Computed values

## TbAl4 (space group Imma)
r²SCAN results
C44: 53.7 GPa
C55: 50.7 GPa
C66: 69.6 GPa

## Y2CoAuO6 (space group R-3, rhombohedral)
BEEF-vdW results
remark: doubtful: it includes the strain energy of another functional's geometry
enthalpy of formation: -1.94 eV atom⁻¹

## TiGe (space group Cmcm, orthorhombic)
r²SCAN results
real dielectric function ε1(633 nm): -0.21
ε2 at 633 nm: 19

## V3Ru (space group Immm, orthorhombic)
r²SCAN results
C44: 136 GPa
C55: 74.1 GPa
C66: 84.0 GPa

## MgTe2O5 (space group Pbcn), (001) surface, ending in Te over O
r²SCAN results
specific surface energy: 0.38 J/m2

## YAlIrO6 (space group P-31c)
r²SCAN results
vibrational Helmholtz free energy at 50 K: 74 meV atom⁻¹
vibrational Helmholtz free energy at 100 K: 73 meV atom⁻¹
vibrational Helmholtz free energy at 200 K: 65 meV atom⁻¹
vibrational Helmholtz free energy at 298 K: 51 meV atom⁻¹
vibrational Helmholtz free energy at 600 K: -26 meV atom⁻¹
vibrational Helmholtz free energy at 1000 K: -183 meV atom⁻¹

## Cs4SrSn3Se9 (space group R3)
r2SCAN+rVV10 results
Cs 5p electron count per atom (filled states): 6.0
Cs 5p-band center vs. VBM (occupied states): -7.84 eV
Sn 5s electron count per atom (filled states): 1.2
Sn 5s-band center vs. VBM (occupied states): -7.54 eV
Sn 5p electron count per atom (filled states): 2.1
Se 4p electron count per atom (filled states): 4.8

## TaMo3 (space group Immm, orthorhombic)
PET-OMAD-S (machine-learned potential) results
enthalpy of formation: -0.11 eV atom⁻¹